Computed values

tetragonal KCsLiVTe4 (I-4, tetragonal) by SCAN+rVV10 -> unit-cell volume 607.9 Å³, number of formula units Z 2
tetragonal LuCuCoP2 (I-4m2, tetragonal) by WC -> unit-cell volume 135.8 Å³, number of atoms in the cell 10